Simulation summary

[r2SCAN+SOC] KNaZnP2O7 in #14: valence-band spin splitting Δ_v = 0.00 meV, linear spin-splitting coefficient for holes = 0.00 eV Å, energy separation of the spin-split conduction bands = 0.00 meV, coefficient α of the linear-in-k spin splitting in the conduction band = 0.00 eV Å
[r2SCAN+SOC] Ag2Sn3Te4 in #12: valence-band spin splitting Δ_v = 0.00 meV, linear spin-splitting coefficient for holes = 0.00 eV Å, energy separation of the spin-split conduction bands = 0.00 meV, coefficient α of the linear-in-k spin splitting in the conduction band = 0.00 eV Å